Computed values

We ran DFT-LDA on stishovite (SiO2) [P42/mnm] and found that its unit cell volume is 46.04 Å³, its number of atoms in the cell is 6 and its volume per atom is 7.673 Å³.